[r2SCAN] TiFePdGa [F-43m]: Ga 4s orbital occupancy per atom = 1.2, occupied Ga 4s band centre relative to EF = -7.33 eV, Ga 4p orbital occupancy per atom = 2.7, occupied Ga 4p band centre relative to EF = -3.31 eV